Calculated properties

When the 193Ir Mössbauer spectrum of CoRh₂Ir₈ in No. 12 is calculated with r2SCAN, the site-averaged isomer shift δ_IS (rel. to Ir metal) is 0.32 mm/s.

When the 193Ir Mössbauer spectrum of Zr2FeCoIr2Al2 in P-4m2 is calculated with r2SCAN, the site-averaged isomer shift δ_IS (rel. to Ir metal) is 0.96 mm/s.

We ran r2SCAN on the 193Ir Mössbauer spectrum of Ir3ZnB2 in Pmma and found that its site-averaged isomer shift δ_IS (rel. to Ir metal) is -0.68 mm/s.

When the 193Ir Mössbauer spectrum of HfIr₃Zn₂ in No. 65 is calculated with r2SCAN, the site-averaged isomer shift δ_IS (rel. to Ir metal) is -0.41 mm/s.

When the 193Ir Mössbauer spectrum of Sc₃MgIr₈ in No. 156 is calculated with r2SCAN, the site-averaged isomer shift δ_IS (rel. to Ir metal) is 1.13 mm/s.

We ran r2SCAN on the 193Ir Mössbauer spectrum of Co₂RuIr₉ in No. 123 and found that its site-averaged isomer shift δ_IS (rel. to Ir metal) is 0.42 mm/s.

We ran r2SCAN on the 193Ir Mössbauer spectrum of Fe2RhIr6 in P-1 and found that its site-averaged isomer shift δ_IS (rel. to Ir metal) is 0.39 mm/s.

We ran r2SCAN on the 193Ir Mössbauer spectrum of Sc₂Ir₄GaSi₃ in No. 115 and found that its site-averaged isomer shift δ_IS (rel. to Ir metal) is 0.75 mm/s.

When the 193Ir Mössbauer spectrum of Y₂NiIr₃Si₄ in No. 115 is calculated with r2SCAN, the site-averaged isomer shift δ_IS (rel. to Ir metal) is 1.15 mm/s.